crystal & space group & theory & result \\
\hline
orthorhombic CaCd$_{2}$Zn$_{2}$Te$_{5}$ & No. 44 & r2SCAN & unit cell volume (Z = 2) 680.5 Å³; volume per atom 34.02 Å³ \\
Mn3Pt7 & C2/m & r2SCAN & unit cell volume (Z = 2) 299.0 Å³ \\
monoclinic MnFe$_{2}$Ni$_{3}$ & No. 10 & PBEsol & unit cell volume 64.60 Å³; number of atoms in the cell 6 \\
Mg2Ni2Al & I4/mmm & PBEsol & unit cell volume 145.2 Å³; number of formula units Z 2 \\